Simulation summary

r2SCAN meta-GGA run on CaCdHf2O6 (P21/m) finished: unit cell volume = 251.4 Å³, number of formula units Z = 2, volume per atom = 12.57 Å³
LAK run on K4I3Cl (Pm-3m, #221) finished: unit cell volume = 329.6 Å³, number of formula units Z = 1, volume per atom = 41.20 Å³